| Compound | Space group | Method | Formation energy [eV/atom] |
|---|---|---|---|
| AlO8Sc3Zn2 | R-3m, No. 166 | SevenNet-l3i5+D3(BJ) (machine-learned potential) | -2.9 |